Q: What does DFT-PBEsol give for C2Ge3Si6Sn (Fmm2, No. 42)?
A: The cell volume (48 atoms) is 886.5 Å³.

Q: What does MACE-MPA-0 (machine-learned potential) give for AlIn2N3 (Cm, No. 8)?
A: The cell volume (24 atoms) is 338.4 Å³ and the volume per atom is 14.10 Å³.

Q: What does r2SCAN+rVV10 give for CoNiTe3 (R-3, No. 148)?
A: The cell volume (hexagonal axes) is 621.0 Å³, the number of formula units Z is 6 and the volume per atom is 20.70 Å³.

Q: What does DFT-PBEsol give for Si2CGe (P3m1)?
A: The cell volume (4 atoms) is 62.76 Å³.

Task: estimate the PBE+U result for RbCoF3 (Pm-3m).
Answer: cell volume 73.85 Å³ and number of formula units Z 1

Task: estimate the DFT-PBEsol result for InO2Y (Cccm, No. 66).
Answer: cell volume (16 atoms) 230.4 Å³ and volume per atom 14.40 Å³

Q: What does DFT-PBEsol give for O6Si2Zr (P-31m, No. 162)?
A: The cell volume (Z = 1) is 84.86 Å³.

Q: What does DFT-PBE give for CoNiW2 (P4/mmm, No. 123) (remark: not the ground state)?
A: The cell volume (4 atoms) is 53.89 Å³.

Q: What does DFT-r2SCAN give for Nb5Rh (Cmmm)?
A: The cell volume (12 atoms) is 206.3 Å³.

Task: estimate the r2SCAN+rVV10 result for Cs3GeSe3 (C2/c, No. 15).
Answer: cell volume 2062 Å³ and number of atoms in the cell 56

Q: What does PET-OMat-S (machine-learned potential) give for InPu (P4/mmm, No. 123)?
A: The cell volume (2 atoms) is 50.89 Å³ and the volume per atom is 25.45 Å³.

Task: estimate the PET-OMAD-S (machine-learned potential) result for Mo4PtTa5 (P4/mmm, No. 123).
Answer: cell volume 163.8 Å³, number of formula units Z 1 and volume per atom 16.38 Å³

Task: estimate the DFT-PBEsol result for Ta2Mo8AlNi (P-1).
Answer: cell volume 183.4 Å³ and number of formula units Z 1

Task: estimate the DFT-r2SCAN result for BaCaSr4 (Amm2, No. 38).
Answer: cell volume (Z = 2) 671.2 Å³

Q: What does r2SCAN+rVV10 give for Cl4Cs2F2Hf (C2/m, No. 12)?
A: The cell volume is 516.1 Å³ and the number of atoms in the cell is 18.

Task: estimate the PET-MAD-S 1.6+D3(BJ) (machine-learned potential) result for CdHg4Se5 (I-4, No. 82).
Answer: cell volume 581.8 Å³ and number of formula units Z 2

Q: What does DFT-r2SCAN give for KNa2NiO2 (I4/mmm)?
A: The cell volume (12 atoms) is 194.0 Å³ and the volume per atom is 16.17 Å³.

Task: estimate the DFT-r2SCAN result for AlHTe (I-4, No. 82).
Answer: cell volume (Z = 8) 612.2 Å³

Q: What does DFT-r2SCAN give for Ca2NbO6Zr (I4/m, No. 87)?
A: The cell volume is 255.2 Å³ and the number of formula units Z is 2.

Q: What does DFT-PBEsol give for Al2B2Ga2PSb5 (C2, No. 5)?
A: The cell volume (24 atoms) is 560.7 Å³.

Task: estimate the r2SCAN+rVV10 result for Ti(IO3)4 (P-1).
Answer: cell volume (17 atoms) 247.0 Å³

Task: estimate the DFT-r2SCAN result for C3MoNbTi (C2, No. 5).
Answer: cell volume 126.5 Å³, number of atoms in the cell 12 and volume per atom 10.54 Å³

Q: What does RPBE give for rutile NbO2?
A: The cell volume (Z = 2) is 73.09 Å³ and the volume per atom is 12.18 Å³.

Task: estimate the DFT-PBEsol result for CoReS4 (Cmmm, No. 65).
Answer: cell volume (12 atoms) 194.3 Å³

Q: What does OFR2 give for ZnY2Pd3 (P4/mmm)?
A: The cell volume (Z = 1) is 111.3 Å³.

Q: What does rSCAN give for NiRh2Ga3 (P4/mmm)?
A: The cell volume (6 atoms) is 78.26 Å³.

Q: What does DFT-r2SCAN give for Li3MnSb2 (Ibam, No. 72)?
A: The cell volume (24 atoms) is 507.1 Å³.

Q: What does rigid-ion Morse (force field) give for BaCaO6Ti2 (Amm2, No. 38) (remark: doubtful)?
A: The cell volume is 242.3 Å³ and the number of atoms in the cell is 20.

Q: What does DFT-PBEsol give for AlKSeTe (P2221, No. 17)?
A: The cell volume is 506.1 Å³ and the number of formula units Z is 4.

Task: estimate the DFT-r2SCAN result for BiCo13La6 (I4/mcm, No. 140).
Answer: cell volume (Z = 4) 1533 Å³

Task: estimate the PET-OMat-S (machine-learned potential) result for CoNiW4 (R-3m, No. 166).
Answer: cell volume (hexagonal axes, Z = 3) 286.5 Å³

Task: estimate the r2SCAN+SOC result for CNb2Zr (Cmmm, No. 65).
Answer: cell volume (Z = 2) 131.0 Å³